{"formula": "KCr(SO4)2 (chromium potassium sulfate)", "sg": "P-3", "xc": "r2SCAN+U shifted to the HSE06 gap", "refractive index at 589 nm (across c)": 1.67, "refractive index at 589 nm (along c)": 1.68}
{"formula": "CsBr(110) grown on ThOTe(001)", "xc": "r2SCAN+rVV10", "work of separation [J/m²]": 0.228, "shortest distance across [Å]": 3.75, "interface dipole [eV]": -0.398}
{"formula": "TiTa3Si2", "sg": "P21/m", "xc": "r²SCAN", "bulk modulus [GPa]": 197}
{"formula": "FeCo2Ni9", "sg": "P4/mmm", "case": "at 8 GPa", "xc": "LDA", "net moment [μB/atom]": 0.9}
{"formula": "Mg14NiMnO16", "sg": "P4/mmm", "xc": "r2SCAN+U", "rms displacement at 298 K (O, c) [Å]": 0.064, "rms displacement at 298 K (O, perpendicular to c) [Å]": 0.064}
{"formula": "V2CoPt9", "sg": "P4/mmm", "xc": "r²SCAN", "energy of formation [eV/atom]": -0.4}
{"formula": "Mg3Zn5", "sg": "Cmmm", "xc": "r²SCAN", "volume [Å³/atom]": 17}
{"formula": "SrIrO4(111) slab", "sg": "C2/c", "case": "O termination above O and O", "xc": "r²SCAN", "moment within spheres of topmost atoms (O) [μB]": 0.23, "moment within spheres of topmost atoms (Ir) [μB]": 0.28}
{"formula": "Sr2Bi2Te5", "sg": "P-3m1", "case": "at a temperature of 600 K", "xc": "r2SCAN+rVV10", "lattice thermal conductivity [W/(m K)]": 0.89, "isotopically pure lattice thermal conductivity [W/(m K)]": 0.90, "lattice thermal conductivity in 100 nm grains [W/(m K)]": 0.76, "lattice thermal diffusivity [mm²/s]": 0.78, "isochoric heat capacity [MJ/(m³ K)]": 1.15, "heat capacity weighted anharmonic linewidth percent of frequency": 4.1}
{"formula": "CrRuIr2", "sg": "P4/mmm", "xc": "r2SCAN+SOC", "remark": "doubtful", "net moment [μB/atom]": 0.2}
{"formula": "Ca3V2O7", "sg": "Cmc21", "xc": "r2SCAN+U", "volume [Å³/atom]": 12}
{"formula": "La6AlSn", "sg": "P4/mmm", "xc": "r²SCAN", "volume [Å³/atom]": 32}
{"formula": "Pb2Se11", "sg": "P1", "xc": "r2SCAN+rVV10", "volume [Å³/atom]": 29}
{"formula": "CaY2TiO6", "sg": "R3", "xc": "GGA-PBEsol", "lowest optical phonon at the zone centre (negative if imaginary) [cm⁻¹]": 151.6, "mean electronic relative permittivity": 4.594, "long-wavelength refractive index (mean over directions)": 2.143, "birefringence (extraordinary less ordinary index)": -0.069}
{"formula": "La2PdAuZn4", "sg": "Amm2", "xc": "r²SCAN", "width of hyperbolic range [eV]": 0.00, "mean interband ε2 from 800 to 2500 nm": 38}
{"formula": "BaCF", "sg": "C2/m", "xc": "r²SCAN", "elastic constant (C11) [GPa]": 80.9, "elastic constant (C12) [GPa]": 35.0, "elastic constant (C13) [GPa]": 40.9, "elastic constant (C22) [GPa]": 74.9, "elastic constant (C23) [GPa]": 28.9, "elastic constant (C33) [GPa]": 73.0}